Calculated properties

## WNbC in P3m1
PET-OMat-S (machine-learned potential) results
cell volume (3 atoms): 40.30 Å³